Simulation summary

Formula & Space group & System & Method & Remark & Result \\
\hline
Ba$_2$CaPt$_2$ & P4/mbm, no. 127 & - & r2SCAN meta-GGA & - & DOS at the Fermi level (SOC included) 0.25 per eV per atom \\
Tb2SnI2 & R-3m & - & r²SCAN+rVV10 shifted to the HSE06 gap & - & refractive index at 589 nm (E ⊥ c) 1.43; real part of the refractive index for E ∥ c at 589 nm 3.26 \\
glassy Hf–O (33.3 at.% Hf and 66.7 at.% O) & - & Zn in an interstitial position, site average & HSE06 hybrid DFT & this method failed its lab check; a learned potential made the glass & effective correlation energy U for charge state +1 -1.06 eV \\
Pt$_6$SnY$_2$ & C2/m, no. 12 & - & r2SCAN meta-GGA & - & N(E$_F$) 0.40 per eV per atom \\
BeHgS$_2$ & Pna2$_1$, no. 33 & - & r2SCAN meta-GGA & - & maximum phonon frequency 581 1/cm; highest LO phonon frequency at Γ 581 1/cm; phonon band center 265 1/cm; first-moment Debye temperature 508 K; largest phonon DOS gap 121 1/cm; energy of zero-point lattice vibrations 49.2 meV atom⁻¹ \\
wurtzite aluminum nitride & - & W-on-Al substitution & r²SCAN with HSE06 band edges & - & free-to-bound emission linewidth at 300 K (electron capture in charge state +2) 0.66 eV \\
PtZn$_3$ & P6$_3$/mmc, no. 194 & - & DFT (PBEsol) & - & lowest optical-branch frequency at the BZ center (negative for an imaginary mode) 70.49 1/cm; ab-plane electron-phonon resistivity at 300 K 9.692 μΩ·cm; ρ$_c$ (phonon-limited, 300 K) 7.071 μΩ·cm; electron-phonon interaction constant lambda 0.400; mean free path l$_e$ of conduction electrons at 300 K 10.96 nm \\
Si (111) contacted by TaN & - & - & r²SCAN with HSE06 band edges & this method failed its lab check & electron Schottky barrier 0.62 eV; hole Schottky barrier 0.50 eV \\
BO$_8$P$_2$RbZn & P$\bar{1}$, no. 2 & - & r2SCAN meta-GGA & - & B rms displacement from equilibrium along a, ⟨u_a²⟩^(1/2), at 298 K 0.086 Å; root-mean-square displacement of boron atoms along b at 298 K 0.102 Å; u$_{rms}$,∥c(B, 298 K) 0.093 Å; P rms displacement from equilibrium along a, ⟨u_a²⟩^(1/2), at 298 K 0.088 Å; root-mean-square displacement of phosphorus atoms along b at 298 K 0.096 Å; u$_{rms}$,∥c(P, 298 K) 0.086 Å \\
ordered Ga$_{0.5}$Al$_{1.5}$O$_3$ & R$\bar{3}$, no. 148 & Mg-on-Ga substitution & r²SCAN with HSE06 band edges & further charges may be stable & zero-phonon line (ZPL) for electron capture at q = 0 5.32 eV; Franck–Condon shift for electron capture at charge 0 1.42 eV; ⟨ħω⟩ (e⁻ capture, initial q = 0) 73 meV; lower limit of the Huang-Rhys parameter for electron capture at q = 0 19.3; classical barrier for nonradiative electron capture in the 0 charge state 2.69 eV; E$_{em}$ (radiative e⁻ capture, initial charge 0) 3.90 eV \\
ordered Zr$_{0.5}$Ti$_{0.5}$W$_4$ & P4/m, no. 83 & - & r2SCAN meta-GGA & - & ρ$_{calc}$ 16.36 g/cc; E$_{hull}$ (compound itself excluded from the hull) 101 meV atom⁻¹; cohesive energy of the solid 7.40 eV per atom; D(E$_F$) 0.49 per eV per atom \\
LaNi2Zn9 & I41/amd & - & r2SCAN meta-GGA & - & shear modulus 44.9 GPa; elastic modulus 118 GPa; Poisson's ratio (μ) 0.31; ρ$_{calc}$ 7.79 g/cc; B 103 GPa; universal anisotropy index A^U 0.27 \\
P$_4$Sr$_3$Zn$_2$ & C2/m, no. 12 & - & r2SCAN meta-GGA & - & K$_0$ 58 GPa \\
Gd2W4O15 & P21/c & - & r2SCAN meta-GGA & - & Gd rms displacement from equilibrium along a, ⟨u_a²⟩^(1/2), at 298 K 0.082 Å; root-mean-square displacement of gadolinium atoms along b at 298 K 0.079 Å; u$_{rms}$,∥c(Gd, 298 K) 0.086 Å; W rms displacement from equilibrium along a, ⟨u_a²⟩^(1/2), at 298 K 0.087 Å; root-mean-square displacement of tungsten atoms along b at 298 K 0.086 Å; u$_{rms}$,∥c(W, 298 K) 0.089 Å \\
Pd$_6$SbV & P4/mmm, no. 123 & - & r2SCAN meta-GGA & - & Fermi-level DOS projected onto V 3d orbitals (per eV per V atom) 1.74; Fermi-level DOS projected onto Pd 4d orbitals (per eV per Pd atom) 0.31; Fermi-level DOS projected onto Sb 5s orbitals (per eV per Sb atom) 0.018; Fermi-level DOS projected onto Sb 5p orbitals (per eV per Sb atom) 0.58 \\
CaTi2O5 & Pbam & at 300 K & r2SCAN meta-GGA & - & κ$_L$ along a in a single 100 nm grain 1.9 W/(m·K); grain-interior phonon thermal conductivity parallel to b at 100 nm grain size 3.6 W/(m·K); lattice contribution to the thermal conductivity along c within one grain of size 100 nm 3.0 W/(m·K) \\